First-principles data

RhIn2 (Fm-3m); HSE06 (remark: doubtful: it includes the strain energy of another functional's geometry); ΔE relative to I4/mcm: 53.96 meV/atom